{"compound": "PbSnO3", "space_group": "R3c", "method": "SevenNet-l3i5 (machine-learned potential)", "cell volume (hexagonal axes) [Å³]": 425.5, "number of formula units Z": 6}